r2SCAN predicts that TaNbAu2 (Cmm2) has a unit cell volume of 141.2 Å³ and a number of atoms in the cell of 8.

MACE-MPA-0 (machine-learned potential) predicts that LaAg2 (Imma, no. 74) has a cell volume V of 298.3 Å³ and a number of formula units Z of 4.

r²SCAN+rVV10 gives 1T-HfSe2 (P-3m1) a unit cell volume of 75.70 Å³ and a number of atoms in the cell of 3.

PET-OMat-S (machine-learned potential) predicts that Cu3AgN (Pm-3m) has a unit cell volume (5 atoms) of 61.03 Å³.

PET-OMAD-S (machine-learned potential) predicts that Zr3InN (Pm-3m, no. 221) has a volume of the conventional unit cell of 88.96 Å³ and a number of formula units Z of 1.

r²SCAN+rVV10 gives LaPtNiAl (R3m, no. 160) a cell volume (hexagonal axes) of 235.2 Å³ and a number of atoms in the cell of 12.

PET-OMat-S (machine-learned potential) gives Rh (R-3m, no. 166) a unit cell volume (hexagonal axes, 9 atoms) of 126.6 Å³.

PBEsol predicts that Li3AsSSe3 (Cc, no. 9) has a unit cell volume of 585.6 Å³ and a number of atoms in the cell of 32.

PBE predicts that ordered InP0.5As0.5 (P-4m2, no. 115) has a unit cell volume (4 atoms) of 111.5 Å³ and a volume per atom of 27.87 Å³.

r²SCAN+U gives Rb2CaCrF6 (I41md, no. 109) a unit cell volume of 1316 Å³ and a number of atoms in the cell of 80.

r2SCAN gives TaSbO4F2 (P-3m1, no. 164) a volume of the unit cell (Z = 6) of 711.4 Å³ and a volume per atom of 14.82 Å³.

r²SCAN+rVV10 gives Be(HCO3)2 (P4122) a unit cell volume (44 atoms) of 431.6 Å³ and a volume per atom of 9.810 Å³.

PBEsol gives Ag2PdBr4 (P4/mmm, no. 123) a conventional cell volume (Z = 1) of 173.8 Å³.

rev-vdW-DF2 predicts that ZnCl2 (R-3m, no. 166) has a cell volume V (hexagonal axes, Z = 3) of 192.0 Å³.

revTPSS gives TeCl4 (C2/c) (remark: it relaxed far from the starting structure) a unit-cell volume of 3673 Å³, a number of formula units Z of 16 and a volume per atom of 45.91 Å³.

r2SCAN gives NaMn3Fe2S6 (C2, no. 5) a cell volume V (24 atoms) of 510.5 Å³.

r2SCAN gives Cr7Ir (I4/mmm, no. 139) (remark: doubtful) a unit cell volume of 212.2 Å³, a number of atoms in the cell of 16 and a volume per atom of 13.26 Å³.

r2SCAN gives LiZr4Se8 (R-3m) a unit cell volume (hexagonal axes, 39 atoms) of 978.9 Å³.

r²SCAN+U predicts that Cu2Ti2SnO8 (C2/m, no. 12) has a volume of the unit cell (26 atoms) of 300.8 Å³ and a volume per atom of 11.57 Å³.

PBE gives Ba3BiBO3 (P63/mmc, no. 194) a volume of the unit cell of 410.6 Å³, a number of formula units Z of 2 and a volume per atom of 25.66 Å³.

MACE-MPA-0 (machine-learned potential) predicts that AgCuO (Cmme) (remark: doubtful: it relaxed to a cell whose proportions differ from the given one's by over 8%) has a volume of the unit cell of 189.2 Å³ and a number of formula units Z of 4.

PET-OMAD-S (machine-learned potential) gives YSc2InN4 (Pmm2, no. 25) a cell volume V of 98.43 Å³ and a number of formula units Z of 1.

HSEsol predicts that Mg3Pt2AuGa3 (P-62m, no. 189) has a conventional cell volume (9 atoms) of 153.1 Å³ and a volume per atom of 17.01 Å³.

r²SCAN+rVV10 gives SrSn2Bi (Cmcm, no. 63) a unit cell volume (Z = 4) of 497.1 Å³.